Calculated properties

With r2SCAN+U, we obtain for CuFeSiO₄ (I-4, no. 82) a magnetic moment of 0.71 μB per atom.